{"compound": "cobalt osmium tantalum oxide CoOsTaO₆", "space_group": "P4₂nm, #102", "system": "transition: Curie", "method": "r2SCAN linear response", "Weiss temperature from linear-response exchange parameters [K]": -633, "width of the magnon spectrum calculated by linear response [meV]": 108}